First-principles data

crystal  symmetry  case  method  result
AuSb3O6  P2/m  external pressure of 15 GPa  r²SCAN  V/N 13 Å3/atom
PdY5Te4  I4/m  -  r2SCAN+rVV10  plasma frequency 1.88 eV; rms band velocity at the Fermi level 2.53 ×10⁵ m/s; product of resistivity and mean free path 38.8 ×10⁻¹⁶ Ω m²; lowest free-carrier plasma energy 1.59 eV; largest principal value of ωp 2.01 eV; resistivity × MFP along the best axis 35.1 ×10⁻¹⁶ Ω m²